Calculated properties

r2SCAN meta-GGA gives Mn5B3 (space group I4/mcm, no. 140) a unit cell volume (32 atoms) of 291.5 Å³.
r2SCAN+D4 predicts that demicheleite-(I) (BiSI) (space group Pnma, no. 62) has a unit cell volume (12 atoms) of 377.4 Å³.
GGA-PBE predicts that HfTiN2 (space group P4/mmm, no. 123) has a volume of the unit cell of 43.05 Å³ and a number of formula units Z of 1.
HSEsol gives Hg27PS26 (space group F-43m, no. 216) a cell volume V of 5398 Å³ and a number of atoms in the cell of 216.
r2SCAN meta-GGA predicts that Li2RaSnSe4 (space group I-42m, no. 121) has a cell volume (16 atoms) of 454.1 Å³.
r2SCAN meta-GGA predicts that BaCuTeF (space group P4/nmm, no. 129) has a unit cell volume of 184.1 Å³ and a number of atoms in the cell of 8.
r2SCAN+rVV10 gives K4TiS4 (space group P42/nmc) a volume of the unit cell (Z = 2) of 523.4 Å³ and a volume per atom of 29.08 Å³.
SevenNet-l3i5 (machine-learned potential) gives Ga2NP (space group R3m, no. 160) a volume of the conventional unit cell (hexagonal axes) of 195.3 Å³, a number of atoms in the cell of 12 and a volume per atom of 16.27 Å³.
r2SCAN+D3(BJ) predicts that PdNSe2F6 (space group Cmmm, no. 65) has a unit cell volume (Z = 2) of 309.3 Å³.
PET-OMat-S (machine-learned potential) predicts that Se3S5 (space group I4/mmm, no. 139) has a unit cell volume of 309.4 Å³, a number of atoms in the cell of 16 and a volume per atom of 19.34 Å³.
GGA-PBEsol predicts that KLaTa2O6 (space group Fm-3m, no. 225) has a unit cell volume of 515.6 Å³ and a number of formula units Z of 4.
DFT-LDA gives HfTi7N8 (space group P2/m, no. 10) a unit cell volume of 150.9 Å³ and a number of formula units Z of 1.